Q: What does r2SCAN+U give for Li3Fe2V3O8 (P-1)?
A: The net moment is 2.00 μB/formula unit.

Q: What does PBE0 give for strontium aluminate (P21/m)?
A: The net moment is 0.00 μB/formula unit.

Q: What does r2SCAN+rVV10 give for VS (Pmmn)?
A: The net moment is 0.00 μB/formula unit.

Q: What does r2SCAN+U give for Na3TiF6 (P21/c) (remark: the magnetic order is undecided)?
A: The net moment is 1.0 μB/formula unit.

Q: What does HSE06+D3 give for ZrS2Br2 (P-1)?
A: The net moment is 0.00 μB/formula unit.

Q: What does MS-B86bl give for Ni4Au (Immm) (remark: another spin order may be lower)?
A: The net moment is 2.81 μB/formula unit.

Q: What does PBEsol give for LiMn6In3Sb3 (P-6m2) (remark: another spin order may be lower)?
A: The net moment is 13.32 μB/formula unit.

Q: What does r2SCAN+rVV10 give for Cs7Fe4Te8 (Cc)?
A: The net moment is 0.00 μB/formula unit.

Task: estimate the PBEsol result for CdIrF6 (R-3).
Answer: net moment 1.00 μB/formula unit

Task: estimate the r2SCAN+rVV10 result for Gd4Zr3O12 (P-1).
Answer: net moment 0.00 μB/formula unit

Q: What does optB88-vdW give for CaCu5-type LaNi5 (P6/mmm)?
A: The net moment is 1.36 μB/formula unit.

Q: What does r2SCAN+U give for K2TlPu3O12 (R-3m)?
A: The net moment is 1.00 μB/formula unit.

Q: What does r²SCAN give for Mn2TeO6 (P42/mnm)?
A: The net moment is 0.00 μB/formula unit.

Task: estimate the r²SCAN result for CaGa (Cmcm).
Answer: net moment 0.00 μB/formula unit

Task: estimate the r²SCAN result for CoPtF6 (R-3).
Answer: net moment 3.00 μB/formula unit

Q: What does PBEsol give for Li2IrMoO6 (R3) (remark: another spin order may be lower)?
A: The net moment is 0.92 μB/formula unit.

Q: What does PBEsol give for ZrFe4Si2 (P42/mnm) (remark: other calculations of this phase find no net moment)?
A: The net moment is 3.01 μB/formula unit.

Task: estimate the PBE result for antiperovskite Sc3InN.
Answer: net moment 0.00 μB/formula unit

Q: What does vdW-DF-cx give for Tl2MnBr2Cl4 (I4/mmm) (remark: another spin order may be lower)?
A: The net moment is 3.00 μB/formula unit.

Task: estimate the r2SCAN+rVV10 result for CeEuAgTe2Se (Cmcm).
Answer: net moment 8.00 μB/formula unit

Task: estimate the rVV10+SOC result for FeOCl (P2/c).
Answer: net moment 0.00 μB/formula unit

Q: What does PBEsol+U give for MgV2O5 (Cmcm) (remark: other calculations of this phase find no net moment)?
A: The net moment is 2.0 μB/formula unit.

Task: estimate the r²SCAN result for TiFe5Co3 (Imm2) (remark: doubtful; another spin order may be lower).
Answer: net moment 17.75 μB/formula unit

Task: estimate the r²SCAN result for TiTaP (P-62m).
Answer: net moment 0.50 μB/formula unit

Q: What does r2SCAN+U give for Rb4Fe2O5 (C2/c)?
A: The net moment is 0.00 μB/formula unit.

Q: What does PBEsol give for SrEu3O4 (Pm-3m)?
A: The net moment is 20.85 μB/formula unit.

Q: What does r²SCAN give for BaAlGe (P-6m2)?
A: The net moment is 0.00 μB/formula unit.

Q: What does PBEsol give for Mn3TlTe3 (P63/m) (remark: another spin order may be lower)?
A: The net moment is 3.06 μB/formula unit.

Q: What does r²SCAN give for Y3MoN5 (P-1)?
A: The net moment is 0.00 μB/formula unit.

Q: What does r²SCAN give for MgHgS2 (I-42d)?
A: The net moment is 0.00 μB/formula unit.

Task: estimate the PBEsol+SOC result for VIn2AlO6 (R3) (remark: other calculations of this phase find no net moment).
Answer: net moment 1.99 μB/formula unit

Q: What does r²SCAN give for W2Mo (Cmcm)?
A: The net moment is 0.00 μB/formula unit.